CoAgRbBr5 in #15
functional: r²SCAN+U+rVV10
magnetic moment: 0.00 μ_B/atom

Fe3W in #123
functional: DFT-r2SCAN
magnetic moment: 1.67 μ_B/atom

AlCr in #227, ε_biax = -1.5% in the (110) plane
functional: DFT-HSE06
magnetic moment: 0.00 μ_B/atom

PbFe2I6 in C2/m
functional: TASK
magnetic moment: 0.89 μ_B/atom